First-principles data

Compound  Space group  Case  Theory  E_vac − E_CBM [eV]
BaPb2(CO3)2F2  R-3m  (10-11) surface, ending in Pb over O (out of 3 O), F, C, 2 O (out of 3 O) and Ba, from the bulk band edges  r2SCAN+rVV10  0.97
HfTeO₅  C2/c  (001) surface plane, terminated by half a layer of Te over O, from the bulk band edges  hybrid DFT (HSE06)  4.05
SrAs  P-62m  (11-20) surface plane, terminated by 2 Sr over Sr and 6 As, from the bulk band edges  r2SCAN+rVV10  1.81
Y₂MgVO₆  P2₁/c  (001) surface plane, terminated by 1.5 O (out of 2 O) over MgV, from the bulk band edges  hybrid DFT (HSE06)  2.84
MgVN₂  P2/c  (110) surface plane, terminated by N over Mg, from the bulk band edges  hybrid DFT (HSE06)  3.35
stannite Ag2CdGeSe4  I-42m  (103) surface, ending in Se over Ge, from the bulk band edges  r2SCAN+rVV10  5.22
Li₂CaBr₄  C2/m  (110) surface plane, 16.2 Å thin film  hybrid DFT (HSE06)  2.18
MgHg₂S₃  Cmc2₁  (110) surface plane, terminated by HgS over HgS, from the bulk band edges  hybrid DFT (HSE06)  4.12